Computed values

Calculations on NaPbLaI3Br3 [P3] with r²SCAN with spin-orbit coupling yield a ΔSO (r2SCAN+SOC) of 0.426 eV, a spin splitting at the top of the valence band with the r2SCAN meta-GGA of 9 meV, a Rashba parameter at the VBM (r2SCAN) of 0.07 eV Å, a proportion of spin along one axis at the top of the valence band (r2SCAN meta-GGA) of 100 % and a conduction-band-edge spin splitting calculated with r²SCAN of 222 meV.
With r²SCAN with spin-orbit coupling, we obtain for chalcopyrite CuGaTe2 [I-42d, tetragonal] a ΔSO (r2SCAN+SOC) of 0.560 eV, a spin splitting at the top of the valence band with the r2SCAN meta-GGA of 1 meV, a Rashba parameter at the VBM (r2SCAN) of 0.10 eV Å, a proportion of spin along one axis at the top of the valence band (r2SCAN meta-GGA) of 50 % and an overall single-axis fraction of the VBM spin texture (r2SCAN) of 50 %.